We ran r2SCAN+rVV10 on cubic CsK$_2$Sb and found that its max. phonon frequency is 132 cm^-1, its highest zone-center longitudinal optical phonon frequency is 126 cm^-1, its average phonon frequency is 79 cm^-1, its equivalent Debye temperature for the first phonon frequency moment is 152 K, its largest frequency gap in the phonon band structure is 0 cm^-1 and its phonon zero-point energy E$_{ZP}$ is 14.7 meV/atom.
We ran r2SCAN+rVV10 on Y2Te5O13 (P-1) and found that its max. phonon frequency is 844 cm^-1, its highest zone-center longitudinal optical phonon frequency is 844 cm^-1, its average phonon frequency is 332 cm^-1, its equivalent Debye temperature for the first phonon frequency moment is 636 K, its largest frequency gap in the phonon band structure is 52 cm^-1 and its phonon zero-point energy E$_{ZP}$ is 61.7 meV/atom.
When Ba2HBr2F (P-4m2) is calculated with r2SCAN+rVV10, the max. phonon frequency is 896 cm^-1, the highest zone-center longitudinal optical phonon frequency is 896 cm^-1, the average phonon frequency is 236 cm^-1, the equivalent Debye temperature for the first phonon frequency moment is 452 K, the largest frequency gap in the phonon band structure is 502 cm^-1 and the phonon zero-point energy E$_{ZP}$ is 43.9 meV/atom.
When (H$_3$O)$_2$KAlF$_6$ (Pa$\bar{3}$, #205) is calculated with DFT (r2SCAN), the max. phonon frequency is 2863 cm^-1, the average phonon frequency is 814 cm^-1, the equivalent Debye temperature for the first phonon frequency moment is 1561 K, the largest frequency gap in the phonon band structure is 898 cm^-1, the phonon zero-point energy E$_{ZP}$ is 151.4 meV/atom and the specific heat capacity at constant volume c$_V$ (T = 298 K) is 1.03 J/(g K).
We ran r2SCAN+U on Sr$_2$MnAsO$_6$ (I4/m, #87) and found that its max. phonon frequency is 757 cm^-1, its average phonon frequency is 329 cm^-1, its equivalent Debye temperature for the first phonon frequency moment is 630 K, its largest frequency gap in the phonon band structure is 6 cm^-1, its phonon zero-point energy E$_{ZP}$ is 61.1 meV/atom and its specific heat capacity at constant volume c$_V$ (T = 298 K) is 0.494 J/(g K).
In the lab, FeO (cubic, Fm-3m) shows a Debye temperature of 494 K (298 K, from elastic constants, Fe1-xO, velocity of sound). In the lab, FeO (wüstite, Fm-3m) shows a zone-centre LO phonon of 530 cm⁻¹ (single crystal, 298 K, approximate; slightly nonstoichiometric wüstite). When FeO (C2/c, #15) is calculated with r2SCAN+U, the max. phonon frequency is 569 cm^-1, the highest zone-center longitudinal optical phonon frequency is 566 cm^-1, the average phonon frequency is 287 cm^-1, the equivalent Debye temperature for the first phonon frequency moment is 550 K, the largest frequency gap in the phonon band structure is 0 cm^-1 and the phonon zero-point energy E$_{ZP}$ is 53.4 meV/atom.
We ran r2SCAN+rVV10 on VF$_5$ (Pnma, #62) and found that its max. phonon frequency is 851 cm^-1, its highest zone-center longitudinal optical phonon frequency is 851 cm^-1, its average phonon frequency is 340 cm^-1, its equivalent Debye temperature for the first phonon frequency moment is 652 K, its largest frequency gap in the phonon band structure is 150 cm^-1 and its phonon zero-point energy E$_{ZP}$ is 63.2 meV/atom.
When Mg$_2$HfZrN$_4$ (P2/m, #10) is calculated with DFT (r2SCAN), the max. phonon frequency is 682 cm^-1, the highest zone-center longitudinal optical phonon frequency is 676 cm^-1, the average phonon frequency is 366 cm^-1, the equivalent Debye temperature for the first phonon frequency moment is 702 K, the largest frequency gap in the phonon band structure is 0 cm^-1 and the phonon zero-point energy E$_{ZP}$ is 68.0 meV/atom.